{"compound": "monoclinic NaBa₂AlP₃", "space_group": "C2/m", "method": "r2SCAN+rVV10", "energy above hull [meV/atom]": 0.0, "cohesive energy [eV/atom]": 3.92, "density [g/cm³]": 3.74}
{"compound": "tetragonal VSe₂O₆", "space_group": "P4cc", "method": "r2SCAN+U", "energy above hull [meV/atom]": 15, "density [g/cm³]": 4.07}
{"compound": "monoclinic Rb₃Sc₂NpTe₆", "space_group": "C2/m", "method": "r2SCAN+rVV10", "energy above hull [meV/atom]": 11, "cohesive energy [eV/atom]": 4.02, "density [g/cm³]": 5.28, "formation energy with spin-orbit coupling [eV/atom]": -1.426}
{"compound": "InTaOI4", "space_group": "C2", "method": "r2SCAN+rVV10", "energy above hull [meV/atom]": 44, "cohesive energy [eV/atom]": 3.86, "density [g/cm³]": 6.18, "formation energy with spin-orbit coupling [eV/atom]": -1.039}
{"compound": "triclinic Sr₂InSe₄", "space_group": "P1̄", "method": "r2SCAN+rVV10", "energy above hull [meV/atom]": 48, "cohesive energy [eV/atom]": 4.06, "density [g/cm³]": 5.06}
{"compound": "monoclinic RbCdAsO₄", "space_group": "P2₁/m", "method": "DFT-r2SCAN", "energy above hull [meV/atom]": 26, "cohesive energy [eV/atom]": 3.90, "density [g/cm³]": 4.71}
{"compound": "KEu2I5", "space_group": "P21/c", "method": "r2SCAN+rVV10", "energy above hull [meV/atom]": 0.0, "cohesive energy [eV/atom]": 3.45, "density [g/cm³]": 5.28, "formation energy with spin-orbit coupling [eV/atom]": -1.808}
{"compound": "monoclinic K₂NpBr₄Cl₂", "space_group": "C2/m", "method": "r2SCAN+U", "energy above hull [meV/atom]": 16, "density [g/cm³]": 3.77}